First-principles data

According to DFT (PBEsol), SrCd2PSb (space group P3m1) has a unit cell volume (Z = 1) of 132.1 Å³.

At the r2SCAN+U level, Sr3Cr2O8 (space group P1) shows a volume of the unit cell of 180.0 Å³, a number of formula units Z of 1 and a volume per atom of 13.85 Å³.